{"formula": "MgHf3Zr4N8", "sg": "R-3m", "xc": "DFT-r2SCAN", "lightness (L*)": 92, "a* value": -11, "yellowness (b*)": 38, "colour coordinate C* (CIELAB)": 39}
{"formula": "LuMg (110)/SrF2 (111)", "xc": "r²SCAN+rVV10", "d_min (film–substrate) [Å]": 2.12, "dipole-induced potential shift at the interface [eV]": 1.75}
{"formula": "Sc2S3", "sg": "#164", "case": "2D slab, 3 layers", "xc": "r²SCAN+D3(BJ)", "surface IP [eV]": 7.18}
{"formula": "CaAg2TeSe4", "sg": "#74", "xc": "SG4", "remark": "doubtful: it includes the strain energy of another functional's geometry", "ΔHf [eV atom⁻¹]": -0.46}